DFT results

## MgRhPtIn (F4̄3m, #216)
DFT (r2SCAN) results
DOS at E_F with SOC: 0.61 per eV per atom

## Li₂AgSn (F4̄3m, #216)
DFT (r2SCAN) results
DOS at E_F with SOC: 0.26 per eV per atom

## ζ-Pu₃Ga
DFT (r2SCAN) results
DOS at E_F with SOC: 0.95 per eV per atom

## Sc4Ta2Ge3C3 (C2/c)
DFT (r2SCAN) results
DOS at E_F with SOC: 0.32 per eV per atom